Calculated properties

With r2SCAN, we obtain for barium indium germanide (Ba₂In₃Ge₂) in C2/m, no. 12 a mean Bader basin volume (Ba) of 28.4 Å³, a mean Bader basin volume (In) of 30.8 Å³ and a mean Bader basin volume (Ge) of 29.1 Å³.
Calculations on V₃WP₆O₂₄ in P1, no. 1 with r²SCAN+U yield a mean Bader basin volume (V) of 6.7 Å³, a mean Bader basin volume (W) of 8.4 Å³, a mean Bader basin volume (P) of 2.8 Å³ and a mean Bader basin volume (O) of 15.7 Å³.
Calculations on Mg3Au2Zn2 in Cmmm with r2SCAN yield a mean Bader basin volume (Mg) of 6.1 Å³, a mean Bader basin volume (Au) of 30.7 Å³ and a mean Bader basin volume (Zn) of 20.1 Å³.
Calculations on YRbP₄O₁₂ in P2₁/c, no. 14 with r2SCAN yield a mean Bader basin volume (Rb) of 26.9 Å³, a mean Bader basin volume (Y) of 12.1 Å³, a mean Bader basin volume (P) of 2.9 Å³ and a mean Bader basin volume (O) of 15.6 Å³.
With r²SCAN+rVV10, we obtain for C₁₄H₁₆N₂O₆Zn in P2₁/c, no. 14 a mean Bader basin volume (N) of 13.5 Å³, a mean Bader basin volume (H) of 5.0 Å³, a mean Bader basin volume (Zn) of 8.9 Å³, a mean Bader basin volume (C) of 9.3 Å³ and a mean Bader basin volume (O) of 16.3 Å³.
With r2SCAN, we obtain for Ca3HfSi2O9 in P21/c a mean Bader basin volume (Ca) of 12.0 Å³, a mean Bader basin volume (Hf) of 10.1 Å³, a mean Bader basin volume (Si) of 2.8 Å³ and a mean Bader basin volume (O) of 15.8 Å³.
Calculations on CaCu3Rh4O12 in Im-3 with r2SCAN yield a mean Bader basin volume (Ca) of 10.9 Å³, a mean Bader basin volume (Cu) of 9.0 Å³, a mean Bader basin volume (Rh) of 10.8 Å³ and a mean Bader basin volume (O) of 10.0 Å³.
With r2SCAN, we obtain for the Ni-Pt-Zn compound Ni₁₂Pt₃Zn in P4/mmm, no. 123 a mean Bader basin volume (Ni) of 10.5 Å³, a mean Bader basin volume (Pt) of 16.6 Å³ and a mean Bader basin volume (Zn) of 10.6 Å³.